DFT results

According to r2SCAN + SOC, electrons as charge carriers in SrCa₂Te₃ [P-3m1, trigonal] has a maximum PF/τ at 300 K of 10 ×10¹⁰ W/(m K² s), a maximum PF/τ at 600 K of 29 ×10¹⁰ W/(m K² s) and a maximum PF/τ at 900 K of 51 ×10¹⁰ W/(m K² s). At the r2SCAN + SOC level, holes in La2YScS6 [P21/c] shows a (PF/τ)_max (300 K, abs(S) ≥ 100 μV/K) of 4.1 ×10¹⁰ W/(m K² s).